Within HSE06+D3(BJ), NbSn$_2$S$_3$Te$_2$Se in Cm, monoclinic is found to have a density of states within about 0.2 eV of the Fermi level of 0.256 states/eV per atom.
Interstitial Hg in Hg3CdS4 in I-42m was studied in r2SCAN+rVV10 with HSE06 band edges (remark: further charges may be stable), where its transition level above valence band (+2/+1) equals 0.81 eV, its transition level below conduction band (+2/+1) equals 0.01 eV, its transition level above valence band (+1/0) equals 0.82 eV and its transition level below conduction band (+1/0) equals 0.00 eV.
MnCoIr$_6$ in P4/mmm, tetragonal was studied in r2SCAN, where its mean Bader charge (Mn) equals 1.02 e, its mean Bader charge (Co) equals 0.63 e and its mean Bader charge (Ir) equals -0.28 e.
Within HSE06, W$_2$MoSe$_4$S$_2$ in P3m1, trigonal is found to have a computed least direct gap of 1.16 eV, a computed band gap with spin-orbit coupling of 0.85 eV and a computed least direct gap with spin-orbit coupling of 0.85 eV.
Within r2SCAN, Y2BeO4 in Pnma is found to have a bulk modulus of 118 GPa.
As measured, PrOs2 (P63/mmc) has a saturation moment per atom of 0.333 μB (0 K). PrOs2 in Fd-3m was studied in r2SCAN (remark: 4f moments left out), where its net magnetic moment equals 0.0 μB per atom.
double perovskite Ca$_2$NiWO$_6$ was studied in r2SCAN+U, where its gap slope with pressure equals -10.4 meV/GPa, its computed gap slope with log volume equals 1.68 eV, its log moment slope with log volume equals 0.01 and its hydrostatic bulk modulus equals 161 GPa.
Sc2AsTe in R3m was studied in r2SCAN, where its bulk modulus equals 78 GPa.
YZr$_3$C$_2$S$_2$ in P3m1, trigonal was studied in r2SCAN, where its band centre from the Fermi level (filled shells, S 3p) equals -4.74 eV.
Ba$_2$CoPO$_6$ in Fm$\bar{3}$m, cubic (spins alternating (001) planes) was studied in PBEsol, where its energy relative to the ferromagnetic start equals -206.7 meV per Co atom.
Within HISS+SOC, HfNF in R$\bar{3}$m, rhombohedral is found to have a computed smallest direct gap of 4.192 eV.
La on Zr's site next to Si on Hf's site in HfZrO4 in Pc (an ordered alloy) was studied in r2SCAN, where its binding energy (positive if they attract) (La_Zr(-1) + Si_Hf(+1) → La_Zr–Si_Hf(0)) equals 0.81 eV and its binding energy (positive if they attract) (La_Zr(-1) + Si_Hf(0) → La_Zr–Si_Hf(-1)) equals 0.82 eV.
skutterudite BaPt$_4$Ge$_{12}$ was studied in r2SCAN, where its shear modulus equals 18.1 GPa, its Young's modulus equals 51.4 GPa, its Poisson ratio equals 0.42, its density equals 8.97 g/cm³, its hydrostatic bulk modulus equals 109 GPa and its universal anisotropy index equals 2.5.
Within r2SCAN+rVV10, C$_{13}$H$_{19}$NO$_3$ in P$\bar{1}$, triclinic is found to have a volume of 8 Å³ per atom.
AgAu$_3$Zn in P$\bar{1}$, triclinic was studied in r2SCAN, where its interband ε2 (3 eV) equals 6.1 and its interband ε2 (5 eV) equals 4.5.
Within r2SCAN+U, Cu$_6$CoF$_{12}$ in P$\bar{1}$, triclinic is found to have a field gradient Vzz (Co) of 9.32 ×10²¹ V/m², a field gradient's asymmetry (Co) of 0.45, a quadrupole coupling size (Co) of 94.7 MHz and a highest NQR line (Co) of 19.9 MHz.
C2/m CuAl(001) on Fm-3m Pt(100) was studied in r2SCAN+rVV10, where its work of separation equals 5.71 J/m², its shortest distance across equals 2.45 Å and its contact potential equals -1.88 eV.
Within r2SCAN, AgZn$_4$Sn in F$\bar{4}$3m, cubic is found to have a computed band gap of 0.0 eV.
Within HSE06, Tl$_4$CaU$_3$O$_{12}$ in Im$\bar{3}$m, cubic is found to have a computed band gap of 3.1 eV.
Within r2SCAN, MgCdZn2O4 in I-42m (remark: signs depend on the cell's orientation) is found to have an electrons' part of the Pockels coefficient (r41) of 3.01 pm/V and an electrons' part of the Pockels coefficient (r63) of 3.00 pm/V.
NaLi$_3$MnN$_3$ in R$\bar{3}$, rhombohedral was studied in r2SCAN + spin-orbit coupling, where its spin magnetisation equals 0.13 T.
Within r2SCAN, Ca$_6$Ge$_2$ON in Fm$\bar{3}$m, cubic is found to have an electrons per atom (filled shells, N 2p) of 4.9 and a band centre from the Fermi level (filled shells, N 2p) of -1.62 eV.
TiMnGe in Pnma was studied in r2SCAN, where its electrons per atom (filled shells, Ge 4p) equals 3.4 and its band centre from the Fermi level (filled shells, Ge 4p) equals -3.51 eV.
Within r2SCAN, the SrZnF$_4$(112) surface in I4$_1$/a, tetragonal (F termination above 2 F) is found to have an outer atoms move out from slab middle (F) of 0.03 Å.